Simulation summary

According to PET-MAD-S 1.6 (machine-learned potential), HfZn2O4 in #55 has a unit cell volume of 163.2 Å³, a number of atoms in the cell of 14 and a volume per atom of 11.66 Å³.
According to revTPSS, SrOs2O6 in P-31m has a unit cell volume (9 atoms) of 128.1 Å³.